First-principles data

| Formula | Space group | Functional | Voigt–Reuss–Hill shear modulus [GPa] | Hill-averaged Young's modulus [GPa] | Elastic stiffness c11 [GPa] | Elastic stiffness c12 [GPa] | Elastic stiffness c44 [GPa] | Isotropic Poisson ratio (VRH) |
|---|---|---|---|---|---|---|---|---|
| cubic HfPtNiIn | F-43m | MACE-MPA-0 (machine-learned potential) | 30.97 | 87.19 | 167.5 | 151.9 | 70.21 | 0.407 |